First-principles data

At the r2SCAN meta-GGA level, YbMn6Ge6 (space group Amm2) shows an energy above hull of 50 meV/atom, a cohesive energy of 3.69 eV/atom, a states at Fermi level of 0.40 per eV per atom, an unenhanced Sommerfeld coefficient of 12.2 mJ/(mol K²), a density of 7.70 g/cm³ and a formation energy with spin-orbit coupling of -0.260 eV/atom. At the r2SCAN meta-GGA level, ZrTiZnIn (space group P4mm) shows an energy above hull of 57 meV/atom, a cohesive energy of 3.85 eV/atom, a states at Fermi level of 0.54 per eV per atom, an unenhanced Sommerfeld coefficient of 5.12 mJ/(mol K²) and a density of 7.06 g/cm³. According to r2SCAN meta-GGA, niobium-germanium (Nb3Ge) (space group P4_2/n) has an energy above hull of 7 meV/atom, a cohesive energy of 6.17 eV/atom, a states at Fermi level of 0.60 per eV per atom, an unenhanced Sommerfeld coefficient of 5.68 mJ/(mol K²) and a density of 8.34 g/cm³. Experiment gives Nb3Ge (Pm-3n) a Sommerfeld coefficient of 30 mJ/(mol K²) (crystalline, heat capacity). Experiment gives Nb3Ge (β-W type, Pm-3n) a density of 8.47 g/cm³ (X-ray density). According to r2SCAN meta-GGA, Ca2FeZnN (space group P4/mmm) has an energy above hull of 99 meV/atom, a cohesive energy of 3.51 eV/atom, a states at Fermi level of 0.42 per eV per atom, an unenhanced Sommerfeld coefficient of 4.95 mJ/(mol K²) and a density of 3.87 g/cm³. At the r2SCAN meta-GGA level, Y3Pd5Cu2 (space group P4/mbm) shows an energy above hull of 42 meV/atom, a cohesive energy of 4.78 eV/atom, a states at Fermi level of 0.43 per eV per atom, an unenhanced Sommerfeld coefficient of 10.1 mJ/(mol K²) and a density of 8.53 g/cm³. At the r2SCAN meta-GGA level, Sc4GeSiN2 (space group P-6m2) shows an energy above hull of 138 meV/atom, a cohesive energy of 5.67 eV/atom, a states at Fermi level of 0.26 per eV per atom, an unenhanced Sommerfeld coefficient of 4.96 mJ/(mol K²) and a density of 4.22 g/cm³. According to r2SCAN meta-GGA, Na4Mn3ZrSe8 (space group R-3m) has an energy above hull of 17 meV/atom, a cohesive energy of 3.68 eV/atom, a states at Fermi level of 0.41 per eV per atom, an unenhanced Sommerfeld coefficient of 15.5 mJ/(mol K²) and a density of 4.58 g/cm³. According to r2SCAN meta-GGA, Hf3Zr3MnBi2 (space group P-62m) has an energy above hull of 88 meV/atom, a cohesive energy of 5.11 eV/atom, a states at Fermi level of 0.47 per eV per atom, an unenhanced Sommerfeld coefficient of 9.90 mJ/(mol K²), a density of 10.66 g/cm³ and a formation energy with spin-orbit coupling of -0.207 eV/atom. According to r2SCAN meta-GGA, Ag3Zn3Al2 (space group C2/m) has an energy above hull of 58 meV/atom, a cohesive energy of 2.51 eV/atom, a states at Fermi level of 0.23 per eV per atom, an unenhanced Sommerfeld coefficient of 4.24 mJ/(mol K²) and a density of 7.47 g/cm³. At the r2SCAN meta-GGA level, Ti2Nb5 (space group I4/mmm) shows an energy above hull of 29 meV/atom, a cohesive energy of 5.90 eV/atom, a states at Fermi level of 1.41 per eV per atom, an unenhanced Sommerfeld coefficient of 23.31 mJ/(mol K²) and a density of 7.44 g/cm³. At the r2SCAN meta-GGA level, Ti2PdGe2 (space group C2/m) shows an energy above hull of 108 meV/atom, a cohesive energy of 4.84 eV/atom, a states at Fermi level of 0.53 per eV per atom, an unenhanced Sommerfeld coefficient of 6.30 mJ/(mol K²) and a density of 7.21 g/cm³. According to r2SCAN meta-GGA, Pd4AuIn (space group C2/m) has an energy above hull of 18 meV/atom, a cohesive energy of 4.06 eV/atom, a states at Fermi level of 0.39 per eV per atom, an unenhanced Sommerfeld coefficient of 5.46 mJ/(mol K²), a density of 12.73 g/cm³ and a formation energy with spin-orbit coupling of -0.356 eV/atom. According to r2SCAN meta-GGA, PuWN3 (space group R3c) has an energy above hull of 19 meV/atom, a cohesive energy of 6.17 eV/atom, a states at Fermi level of 0.04 per eV per atom, an unenhanced Sommerfeld coefficient of 0.55 mJ/(mol K²), a density of 12.45 g/cm³ and a formation energy with spin-orbit coupling of -1.043 eV/atom. At the r2SCAN meta-GGA level, TiIrCuGa (space group F-43m) shows an energy above hull of 89 meV/atom, a cohesive energy of 5.19 eV/atom, a states at Fermi level of 0.81 per eV per atom, an unenhanced Sommerfeld coefficient of 7.64 mJ/(mol K²), a density of 11.1 g/cm³ and a formation energy with spin-orbit coupling of -0.552 eV/atom. At the r2SCAN meta-GGA level, Ca3Pd4Bi2As2 (space group P-3m1) shows an energy above hull of 76 meV/atom, a cohesive energy of 3.77 eV/atom, a states at Fermi level of 0.26 per eV per atom, an unenhanced Sommerfeld coefficient of 6.7 mJ/(mol K²), a density of 7.67 g/cm³ and a formation energy with spin-orbit coupling of -0.766 eV/atom. At the r2SCAN meta-GGA level, Ca3MgIn2 (space group P4/mmm) shows an energy above hull of 25 meV/atom, a cohesive energy of 2.55 eV/atom, a states at Fermi level of 0.54 per eV per atom, an unenhanced Sommerfeld coefficient of 7.68 mJ/(mol K²) and a density of 3.55 g/cm³. According to r2SCAN meta-GGA, AgRuO4 (space group I41/a) has an energy above hull of 15 meV/atom, a cohesive energy of 4.08 eV/atom, a states at Fermi level of 0.41 per eV per atom, an unenhanced Sommerfeld coefficient of 5.88 mJ/(mol K²) and a density of 5.85 g/cm³. According to r2SCAN meta-GGA, Ca6ZnAl2 (space group Immm) has an energy above hull of 77 meV/atom, a cohesive energy of 2.48 eV/atom, a states at Fermi level of 0.78 per eV per atom, an unenhanced Sommerfeld coefficient of 16.56 mJ/(mol K²) and a density of 2.07 g/cm³. According to r2SCAN meta-GGA, Sr2CoCuP2 (space group P-6m2) has an energy above hull of 84 meV/atom, a cohesive energy of 4.00 eV/atom, a states at Fermi level of 0.05 per eV per atom, an unenhanced Sommerfeld coefficient of 0.72 mJ/(mol K²) and a density of 4.79 g/cm³. According to r2SCAN meta-GGA, Ba10Ag4Au (space group R-3m) has an energy above hull of 58 meV/atom, a cohesive energy of 2.55 eV/atom, a states at Fermi level of 1.12 per eV per atom, an unenhanced Sommerfeld coefficient of 39.6 mJ/(mol K²), a density of 5.02 g/cm³ and a formation energy with spin-orbit coupling of -0.203 eV/atom. According to r2SCAN meta-GGA, Fe2NiAl3 (space group Pmmm) has an energy above hull of 44 meV/atom, a cohesive energy of 4.49 eV/atom, a states at Fermi level of 0.39 per eV per atom, an unenhanced Sommerfeld coefficient of 5.52 mJ/(mol K²) and a density of 5.61 g/cm³. According to r2SCAN meta-GGA, Sr3Ca2Pt2 (space group C2/m) has an energy above hull of 32 meV/atom, a cohesive energy of 3.64 eV/atom, a states at Fermi level of 0.32 per eV per atom, an unenhanced Sommerfeld coefficient of 5.32 mJ/(mol K²), a density of 5.22 g/cm³ and a formation energy with spin-orbit coupling of -0.614 eV/atom. At the r2SCAN meta-GGA level, Pd6CuAl (space group P4/mmm) shows an energy above hull of 52 meV/atom, a cohesive energy of 4.34 eV/atom, a states at Fermi level of 0.92 per eV per atom, an unenhanced Sommerfeld coefficient of 17.36 mJ/(mol K²) and a density of 10.56 g/cm³. According to r2SCAN meta-GGA, CaPdSn6 (space group Amm2) has an energy above hull of 149 meV/atom, a cohesive energy of 3.41 eV/atom, a states at Fermi level of 0.42 per eV per atom, an unenhanced Sommerfeld coefficient of 7.84 mJ/(mol K²), a density of 6.91 g/cm³ and a formation energy with spin-orbit coupling of -0.191 eV/atom.